According to MACE-MPA-0 (machine-learned potential), monoclinic indium pyrosilicate (C2/m) has a volume of the conventional unit cell of 273.7 Å³ and a number of formula units Z of 2.
According to r2SCAN, tetragonal Sc2MgS3 (I4/mmm) has a volume of the conventional unit cell (12 atoms) of 212.0 Å³.
According to MACE-MPA-0 (machine-learned potential), Zr8SiGe3 (P422) has a volume of the conventional unit cell of 239.4 Å³ and a number of formula units Z of 1.
According to HSEsol, trigonal Mg3TeSe2 (P3m1) has a volume of the conventional unit cell of 168.7 Å³, a number of atoms in the cell of 6 and a volume per atom of 28.12 Å³.
At the r2SCAN level, monoclinic Nb7TiLi24O32 (Cm) shows a volume of the conventional unit cell (Z = 2) of 1179 Å³.
At the r2SCAN level, RaPdF6 (R-3) shows a volume of the conventional unit cell (hexagonal axes) of 356.2 Å³ and a number of formula units Z of 3.
At the r2SCAN level, trigonal Ga5InAs2Sb4 (P3m1) shows a volume of the conventional unit cell of 333.9 Å³ and a number of formula units Z of 1.
According to PBEsol, cubic aluminium antimonide (F-43m) has a volume of the conventional unit cell of 234.7 Å³, a number of formula units Z of 4 and a volume per atom of 29.33 Å³.
According to r2SCAN+D4, trigonal CdGe2I6 (P-31m) has a volume of the conventional unit cell (Z = 1) of 328.0 Å³.
According to PBE, orthorhombic Zn2SiS4 (Pmn2_1) has a volume of the conventional unit cell (14 atoms) of 298.6 Å³.
According to WC, tetragonal Ga2RuCa (P4/mmm) has a volume of the conventional unit cell (4 atoms) of 70.11 Å³.
At the r2SCAN+D3(BJ) level, rhombohedral GaInS2 (R3m) shows a volume of the conventional unit cell (hexagonal axes) of 572.8 Å³ and a number of formula units Z of 6.
According to PET-OMat-S (machine-learned potential), trigonal Zn2Ni (P-3m1) has a volume of the conventional unit cell of 39.34 Å³ and a number of formula units Z of 1.
According to PBE, cubic Ru2AsSi (Fm-3m) has a volume of the conventional unit cell of 218.7 Å³, a number of atoms in the cell of 16 and a volume per atom of 13.67 Å³.
According to r2SCAN, tetragonal Pd2Ce3O8 (I4/mmm) has a volume of the conventional unit cell (Z = 2) of 342.9 Å³.
According to r2SCAN, tetragonal Na2K3Br5 (I4/mmm) has a volume of the conventional unit cell of 649.5 Å³, a number of atoms in the cell of 20 and a volume per atom of 32.48 Å³.
According to PBEsol, rhombohedral Ga2InP3 (R3) has a volume of the conventional unit cell (hexagonal axes, Z = 6) of 783.3 Å³ and a volume per atom of 21.76 Å³.
According to r2SCAN+rVV10, HgIn4Te7 (C2) has a volume of the conventional unit cell of 852.7 Å³ and a number of atoms in the cell of 24.
At the revPBE+D3 level, orthorhombic CdTbCsSe3 (Cmcm) shows a volume of the conventional unit cell of 741.8 Å³ and a number of atoms in the cell of 24.
According to r2SCAN, tetragonal dizirconium silicide (I4/mcm) has a volume of the conventional unit cell of 232.8 Å³ and a number of formula units Z of 4.
At the MACE-MPA-0 (machine-learned potential) level, hexagonal PbMg7 (P-6m2) shows a volume of the conventional unit cell (Z = 1) of 188.6 Å³ and a volume per atom of 23.57 Å³.
According to r2SCAN, NaNbO3 (R3c) has a volume of the conventional unit cell (hexagonal axes, 30 atoms) of 359.1 Å³ and a volume per atom of 11.97 Å³.
At the r2SCAN+rVV10 level, CsMgAt3 (P63/mmc) shows a volume of the conventional unit cell (Z = 2) of 433.7 Å³ and a volume per atom of 43.37 Å³.
According to r2SCAN, ScGe (Fm-3m) has a volume of the conventional unit cell (8 atoms) of 168.1 Å³ and a volume per atom of 21.01 Å³.
According to LDA, tetragonal barium copper sulfide fluoride (P4/nmm) has a volume of the conventional unit cell (Z = 2) of 142.3 Å³.
According to SCAN+rVV10, orthorhombic dititanium monoxide (Pnnm) has a volume of the conventional unit cell of 72.24 Å³ and a number of formula units Z of 2.
At the PBE level, monoclinic NbTaAl2O8 (P2) shows a volume of the conventional unit cell (12 atoms) of 123.8 Å³.
According to HSE06, Pt3Zn (Fmmm) has a volume of the conventional unit cell (Z = 4) of 237.9 Å³.
At the MACE-MPA-0 (machine-learned potential) level, rhombohedral Al3GaO6 (R32) shows a volume of the conventional unit cell (hexagonal axes, 60 atoms) of 543.0 Å³ and a volume per atom of 9.050 Å³.
At the r2SCAN level, brannerite-type magnesium metavanadate shows a volume of the conventional unit cell (Z = 2) of 201.8 Å³.
According to rVV10, Zr3PtSe8 (P-3m1) has a volume of the conventional unit cell (12 atoms) of 300.5 Å³.
According to SevenNet-0 (machine-learned potential), rhombohedral Cu3ZnMg2 (R-3m) has a volume of the conventional unit cell (hexagonal axes) of 266.0 Å³ and a number of formula units Z of 3.